Simulation summary

| formula | space group | case | method | remark | result |
|---|---|---|---|---|---|
| rhombohedral Ba2NiCu | R3m | - | r2SCAN+rVV10 | - | C11 42.6 GPa; C12 15.3 GPa; C13 6.7 GPa; C33 27.5 GPa; C44 1.5 GPa; C14 0.9 GPa |
| γ-Y2Si2O7 | P21/c | electrons | r2SCAN with spin–orbit coupling | - | maximum power factor per unit relaxation time (PF/τ) at room temperature 3.0 ×10¹⁰ W/(m K² s); maximum power factor per unit relaxation time (PF/τ) at 600 K 8.2 ×10¹⁰ W/(m K² s) |
| orthorhombic Y4IrCu3 | Pmm2 | neutral yttrium vacancy, Y-rich | r2SCAN | - | formation energy E_f 2.76 eV |
| triclinic PtSi3P2 | P1 | substitutional selenium on the phosphorus site, site 1a at 0.44 0.68 0.33, in the growth that favours it most | r2SCAN with HSE06 band edges | further charges may be stable | defect formation energy E^f for a mid-gap Fermi level 0.62 eV |